DFT results

F3 Na2 O4 S1 V1 [No. 2] / r2SCAN+U / magnetic moment 0.00 μB per formula unit
Hg3 In2 Se6 [No. 8] / optB86b-vdW / magnetic moment 0.00 μB per formula unit
C3 La2 N6 [No. 15] / r2SCAN+rVV10 / magnetic moment 0.00 μB per formula unit
SrB4O7 [Pmn21] / r2SCAN meta-GGA / magnetic moment 0.00 μB per formula unit
AgFeClBr3 [P1] / revM11 / magnetic moment 0.00 μB per formula unit
Ag1 Rh1 S2 [No. 227] / r2SCAN meta-GGA / magnetic moment 0.00 μB per formula unit
KAuH3 [P4/mbm] / r2SCAN+rVV10 / magnetic moment 0.00 μB per formula unit
SrCu [Cmcm] / r2SCAN meta-GGA / magnetic moment 0.00 μB per formula unit
Cu1 O6 W1 Zn2 [No. 14] / r2SCAN meta-GGA / magnetic moment 0.00 μB per formula unit
N12 Nb7 V1 [No. 6] / r2SCAN meta-GGA / magnetic moment 0.00 μB per formula unit
Bi2 Ho6 Ni1 [No. 189] / r2SCAN meta-GGA (remark: 4f moments left out) / magnetic moment 4.00 μB per formula unit
F12 Fe2 Mn3 [No. 167] / r2SCAN+U / magnetic moment 5.00 μB per formula unit
Ir1 O6 Y3 [No. 148] / r2SCANh / magnetic moment 0.00 μB per formula unit
Co1 Ir2 Pt1 Si2 [No. 156] / DFT (PBEsol) (remark: another spin order may be lower) / magnetic moment 0.63 μB per formula unit
C14 Laves phase TiCr2 / RPBE / magnetic moment 0.00 μB per formula unit
Cu3 Ti2 [No. 129] / HLE17 (remark: other calculations of this phase find no net moment) / magnetic moment 0.85 μB per formula unit
Ti3ZnO [Cmcm] / r2SCAN meta-GGA / magnetic moment 0.00 μB per formula unit
Hf4TiCrC2N4 [Amm2] / r2SCAN meta-GGA (remark: doubtful; another spin order may be lower) / magnetic moment 2.61 μB per formula unit
Cl2 Fe3 Mn1 Si1 Te2 [No. 156] / r2SCAN meta-GGA (remark: the magnetic order is undecided) / magnetic moment 1.76 μB per formula unit
Fe1 Li1 N2 Sr2 [No. 136] / r2SCAN meta-GGA / magnetic moment 0.00 μB per formula unit
ZnP2O6 [P21] / r2SCAN meta-GGA / magnetic moment 0.00 μB per formula unit
full-Heusler Ni2NbSn / r2SCAN meta-GGA / magnetic moment 0.00 μB per formula unit
Sc2SbS [Pnma] / r2SCAN meta-GGA / magnetic moment 0.00 μB per formula unit
Mg8 O9 V1 [No. 164] / r2SCAN meta-GGA / magnetic moment 0.00 μB per formula unit
Co3 Mn1 Pd3 Pt1 [No. 99] / TM (remark: another spin order may be lower) / magnetic moment 10.32 μB per formula unit
B4 C1 K1 N3 [No. 63] / r2SCAN meta-GGA / magnetic moment 0.00 μB per formula unit
brucite-type H2NiO2 / DFT-LDA (remark: other calculations of this phase find no net moment) / magnetic moment 2.00 μB per formula unit
I6 K4 Mg1 [No. 229] / r2SCAN+rVV10 / magnetic moment 0.00 μB per formula unit
Ag1 Ba4 Sb1 Te2 [No. 123] / r2SCAN+rVV10 / magnetic moment 0.00 μB per formula unit
CsCl-type BeCo / DFT (PBE) / magnetic moment 0.34 μB per formula unit
Nd2Os2Ga [Immm] / r2SCAN meta-GGA (remark: 4f moments left out) / magnetic moment 0.00 μB per formula unit
Pd5 Te4 [No. 12] / r2SCAN+rVV10 / magnetic moment 0.00 μB per formula unit